At the PBEsol+DMFT level, MoHfB4 [Immm] shows a Sommerfeld constant of 3.816 mJ/(mol K²). According to r2SCAN meta-GGA, Ti2CN [R-3m] has a constant-volume heat capacity at 50 K of 2.8 J/(mol K), a constant-volume heat capacity at 100 K of 18.4 J/(mol K), a constant-volume heat capacity at 200 K of 50.8 J/(mol K), a constant-volume heat capacity at 298 K of 70.4 J/(mol K), a constant-volume heat capacity at 600 K of 90.8 J/(mol K) and a constant-volume heat capacity at 1000 K of 96.4 J/(mol K). According to PBEsol+DMFT, PdSc2Sb3 [P-4m2] (biaxial ε∥ = -1.5%, (001) plane) has a Sommerfeld constant of 7.560 mJ/(mol K²). According to r2SCAN meta-GGA, Al4ZnMg [Cmc21] has a formation energy relative to the convex hull of 76 meV per atom, a crystal binding energy relative to isolated atoms of 2.89 eV/atom, a N(EF) of 0.35 per eV per atom, a Sommerfeld constant without mass enhancement of 4.92 mJ/(mol K²) and a density ρ of 3.29 g/cm³. According to r2SCAN meta-GGA, Ag3Pd2Y [P6/mmm] has a formation energy relative to the convex hull of 130 meV per atom, a crystal binding energy relative to isolated atoms of 3.84 eV/atom, a N(EF) of 0.36 per eV per atom, a Sommerfeld constant without mass enhancement of 5.04 mJ/(mol K²) and a density ρ of 9.07 g/cm³. According to PBEsol+DMFT, NiNb4As [P4/mcc] has a Sommerfeld constant of 13.536 mJ/(mol K²). According to r2SCAN, harmonic, at constant volume, Lu4LiGe4 [Pnma] has a constant-volume heat capacity at 298 K (r2SCAN, harmonic approximation) of 213.3 J/(mol K). At the r2SCAN meta-GGA level, AgCu7 [P4/mmm] shows a phonon entropy Sph(50 K) of 24.0 J/(mol K), a phonon entropy Sph(100 K) of 88.8 J/(mol K), a phonon entropy Sph(200 K) of 197.6 J/(mol K), a phonon entropy Sph(298 K) of 271.2 J/(mol K), a phonon entropy Sph(600 K) of 406.4 J/(mol K) and a phonon entropy Sph(1000 K) of 508.0 J/(mol K). At the r2SCAN+U level, AgVS2O8 [C2/m] shows a constant-volume heat capacity at 50 K of 47 J/(mol K), a constant-volume heat capacity at 100 K of 95 J/(mol K), a constant-volume heat capacity at 200 K of 156 J/(mol K), a constant-volume heat capacity at 298 K of 197 J/(mol K), a constant-volume heat capacity at 600 K of 258 J/(mol K) and a constant-volume heat capacity at 1000 K of 282 J/(mol K). At the r2SCAN, harmonic, at constant volume level, CsInSi7Te12 [P1] shows a constant-volume heat capacity at 298 K (r2SCAN, harmonic approximation) of 481 J/(mol K). At the PBEsol+DMFT level, Co3FeNbZr [R3m] shows a Sommerfeld constant of 36.528 mJ/(mol K²). According to r2SCAN meta-GGA, Ni3Ir [R-3m] has a formation energy relative to the convex hull of 73 meV per atom, a crystal binding energy relative to isolated atoms of 5.21 eV/atom, a N(EF) of 1.22 per eV per atom, a Sommerfeld constant without mass enhancement of 11.48 mJ/(mol K²), a density ρ of 12.91 g/cm³ and a ΔEf with SOC of 0.055 eV/atom. According to DFT (PBEsol), SnAlSc6C2 [Fm-3m] has an average linear thermal expansion coefficient at 300 K of 7.670 ppm/°C, a Grüneisen γ(300 K) of 1.246, a heat capacity Cp at 300 K of 217.7 J/(mol K) and an absolute entropy at 298.15 K of 242.2 J/(mol K). According to PBEsol+DMFT, SnTi4Te8 [F-43m] has a Sommerfeld constant of 77.09 mJ/(mol K²). At the r2SCAN+rVV10 level, BaAs2P [C2/m] shows a phonon entropy Sph(50 K) of 21.6 J/(mol K), a phonon entropy Sph(100 K) of 57.2 J/(mol K), a phonon entropy Sph(200 K) of 110.0 J/(mol K), a phonon entropy Sph(298 K) of 146.0 J/(mol K), a phonon entropy Sph(600 K) of 212.8 J/(mol K) and a phonon entropy Sph(1000 K) of 263.2 J/(mol K). At the r2SCAN+rVV10 level, Gd4CCl6 [Pbam] shows a formation energy relative to the convex hull of 9 meV per atom, a crystal binding energy relative to isolated atoms of 5.12 eV/atom, a N(EF) of 0.14 per eV per atom, a Sommerfeld constant without mass enhancement of 3.6 mJ/(mol K²) and a density ρ of 4.65 g/cm³. At the r2SCAN meta-GGA level, InAu5Sr [I-4m2] shows a formation energy relative to the convex hull of 0.0 meV per atom, a crystal binding energy relative to isolated atoms of 3.53 eV/atom, a N(EF) of 0.26 per eV per atom, a Sommerfeld constant without mass enhancement of 4.27 mJ/(mol K²), a density ρ of 13.57 g/cm³ and a ΔEf with SOC of -0.483 eV/atom. At the r2SCAN meta-GGA level, Y4Cu3Ga [Pmm2] shows a formation energy relative to the convex hull of 38 meV per atom, a crystal binding energy relative to isolated atoms of 4.21 eV/atom, a N(EF) of 0.76 per eV per atom, a Sommerfeld constant without mass enhancement of 14.40 mJ/(mol K²) and a density ρ of 5.77 g/cm³. According to r2SCAN meta-GGA, Au5AgMg4 [P4/mmm] has a formation energy relative to the convex hull of 6 meV per atom, a crystal binding energy relative to isolated atoms of 3.19 eV/atom, a N(EF) of 0.26 per eV per atom, a Sommerfeld constant without mass enhancement of 6.2 mJ/(mol K²), a density ρ of 11.3 g/cm³ and a ΔEf with SOC of -0.507 eV/atom. At the r2SCAN meta-GGA level, Rh4FeSc3 [P4/mmm] shows a formation energy relative to the convex hull of 34 meV per atom, a crystal binding energy relative to isolated atoms of 5.64 eV/atom, a N(EF) of 0.32 per eV per atom, a Sommerfeld constant without mass enhancement of 6.00 mJ/(mol K²) and a density ρ of 7.94 g/cm³. According to r2SCAN+U, quadruple perovskite Mn7BiO12 [C2/m] has a formation energy relative to the convex hull of 34 meV per atom, a N(EF) of 0.13 per eV per atom, a Sommerfeld constant without mass enhancement of 6.4 mJ/(mol K²), a density ρ of 6.24 g/cm³ and a ΔEf with SOC of -1.891 eV/atom. According to r2SCAN+rVV10, Cr2ZnTe4 [Fd-3m] has a phonon entropy Sph(50 K) of 32.9 J/(mol K), a phonon entropy Sph(100 K) of 96.6 J/(mol K), a phonon entropy Sph(200 K) of 194.6 J/(mol K), a phonon entropy Sph(298 K) of 259.0 J/(mol K), a phonon entropy Sph(600 K) of 378.0 J/(mol K) and a phonon entropy Sph(1000 K) of 466.9 J/(mol K). According to PBEsol+DMFT, Al4AgPt2Ni [Pmmm] has a Sommerfeld constant of 5.672 mJ/(mol K²). According to PBEsol+DMFT, Ir3Cr [Pm-3m] (sheared by +1.5% between the [110] and [001] axes) has a Sommerfeld constant of 16.240 mJ/(mol K²). According to r2SCAN meta-GGA, Pd9Mg2La [P4/mmm] has a formation energy relative to the convex hull of 30 meV per atom, a crystal binding energy relative to isolated atoms of 4.25 eV/atom, a N(EF) of 0.80 per eV per atom, a Sommerfeld constant without mass enhancement of 22.7 mJ/(mol K²) and a density ρ of 9.69 g/cm³. At the r2SCAN+rVV10 level, Bi3Sb [Pmm2] shows a formation energy relative to the convex hull of 13 meV per atom, a crystal binding energy relative to isolated atoms of 2.60 eV/atom, a N(EF) of 0.07 per eV per atom, a Sommerfeld constant without mass enhancement of 0.72 mJ/(mol K²), a density ρ of 9.06 g/cm³ and a ΔEf with SOC of 0.020 eV/atom. According to r2SCAN meta-GGA, Mg5Sb [Cmmm] has a formation energy relative to the convex hull of 108 meV per atom, a crystal binding energy relative to isolated atoms of 1.96 eV/atom, a N(EF) of 0.38 per eV per atom, a Sommerfeld constant without mass enhancement of 5.34 mJ/(mol K²), a density ρ of 2.98 g/cm³ and a ΔEf with SOC of -0.106 eV/atom. According to r2SCAN meta-GGA, Ir12Sr2Si7 [P-6] has a formation energy relative to the convex hull of 0.0 meV per atom, a crystal binding energy relative to isolated atoms of 6.53 eV/atom, a N(EF) of 0.37 per eV per atom, a Sommerfeld constant without mass enhancement of 18.3 mJ/(mol K²), a density ρ of 13.91 g/cm³ and a ΔEf with SOC of -0.709 eV/atom. According to r2SCAN meta-GGA, NdNbO4 [C2/c] has a phonon entropy Sph(50 K) of 8.4 J/(mol K), a phonon entropy Sph(100 K) of 31.8 J/(mol K), a phonon entropy Sph(200 K) of 82.2 J/(mol K), a phonon entropy Sph(298 K) of 123.6 J/(mol K), a phonon entropy Sph(600 K) of 213.6 J/(mol K) and a phonon entropy Sph(1000 K) of 286.2 J/(mol K). At the r2SCAN meta-GGA level, CoY2Ca [P4/mmm] shows a formation energy relative to the convex hull of 15 meV per atom, a crystal binding energy relative to isolated atoms of 3.81 eV/atom, a N(EF) of 0.51 per eV per atom, a Sommerfeld constant without mass enhancement of 4.76 mJ/(mol K²) and a density ρ of 4.07 g/cm³. At the r2SCAN meta-GGA level, ZrAuAl [P-62m] shows a formation energy relative to the convex hull of 0.0 meV per atom, a crystal binding energy relative to isolated atoms of 4.93 eV/atom, a N(EF) of 0.28 per eV per atom, a Sommerfeld constant without mass enhancement of 1.95 mJ/(mol K²), a density ρ of 9.40 g/cm³ and a ΔEf with SOC of -0.740 eV/atom. According to r2SCAN meta-GGA, ZnRh3 [C2/m] has a formation energy relative to the convex hull of 41 meV per atom, a crystal binding energy relative to isolated atoms of 4.62 eV/atom, a N(EF) of 1.01 per eV per atom, a Sommerfeld constant without mass enhancement of 9.52 mJ/(mol K²) and a density ρ of 11.39 g/cm³.